r2SCAN predicts that amorphous Zr0.57Y0.43OxNy (N/(N+O) = 0.16) (remark: a learned potential made the glass) has a static relative permittivity of 24.045. r2SCAN gives amorphous Si0.64Ba0.36OxNy (N/(N+O) = 0.49) (remark: a learned potential made the glass) a static relative permittivity of 10.984.